DFT results

According to r²SCAN, hexagonal Si5N7 (space group P-6) has a magnetic moment per atom of 0.00 μB/atom.